Computed values

## Cs2NaMnBr6 (cesium sodium manganese bromide) [P-3m1, #164]
r²SCAN+U+rVV10 results
energy of formation: -1.58 eV/atom

## MgAl10O16 (magnesium aluminum oxide) [R3m, #160]
r2SCAN results
largest shear thickness coupling k2: 0.6 %
largest clamped film e31f: 0.24 C/m²
largest harvesting figure: 0.8 GPa

## Bi6SeO12 [R-3, #148], point defect H_i, in equilibrium with the phases into which the crystal would decompose
r²SCAN with HSE06 band edges results
remark: further charges may be stable
formation energy with Fermi level in mid gap: 0.18 eV

## Ga4AsP3 [P-43m], at 600 K
r2SCAN results
lattice thermal conductivity: 22 W/(m K)
isotopically pure lattice thermal conductivity: 22 W/(m K)
lattice thermal conductivity in 100 nm grains: 9.1 W/(m K)
lattice thermal diffusivity: 11 mm²/s
isochoric heat capacity: 1.93 MJ/(m³ K)
heat capacity weighted anharmonic linewidth percent of frequency: 1.2